DFT results

1. Cu8SnSi [P4/m]: r²SCAN+SOC cell volume V (10 atoms) 125.2 Å³
2. Fe3Co3Ni [R3m]: r2SCAN meta-GGA volume of the unit cell (hexagonal axes, Z = 3) 236.6 Å³
3. ScAlN2 (scandium aluminum nitride) [No. 8]: SevenNet-l3i5 (machine-learned potential) volume of the conventional unit cell 391.1 Å³, number of formula units Z 8, volume per atom 12.22 Å³
4. Li2CdSTe [P3m1]: PET-OMat-S (machine-learned potential) unit-cell volume 113.9 Å³, number of formula units Z 1
5. HfTi4N4 (hafnium titanium nitride) [No. 87]: r2SCAN meta-GGA volume of the conventional unit cell 197.1 Å³, number of atoms in the cell 18
6. GeAs2S2Te2 [R-3m]: rev-vdW-DF2 cell volume V (hexagonal axes) 484.3 Å³, number of formula units Z 3
7. Ti4MnAu3 intermetallic [No. 123]: MACE-MPA-0 (machine-learned potential) unit cell volume (8 atoms) 129.6 Å³
8. Na3SbS4 [No. 217]: r2SCAN meta-GGA volume of the unit cell 367.8 Å³, number of atoms in the cell 16
9. Hf2Mo2C3N [No. 47]: PET-OMAD-S (machine-learned potential) unit cell volume 88.91 Å³, number of formula units Z 1, volume per atom 11.11 Å³
10. Ta2Pd3RhAl2 intermetallic [No. 107]: DFT (PBEsol) unit cell volume (Z = 2) 234.8 Å³
11. AgGe2SbTe4 [No. 166]: r2SCAN meta-GGA unit cell volume (hexagonal axes, Z = 3) 666.2 Å³
12. LaPt4In intermetallic [No. 65]: MS0 volume of the unit cell 228.5 Å³, number of atoms in the cell 12